{"compound": "ordered BeSn0.5Si0.5As2", "space_group": "I-4, tetragonal", "system": "carbon atom occupying an arsenic lattice site, in the growth that favours it most", "method": "r²SCAN with HSE06 band edges", "defect formation energy of the 0 charge state for EF at the valence band edge [eV]": 2.71, "defect formation energy of the -1 charge state for EF at the valence band edge [eV]": 2.74}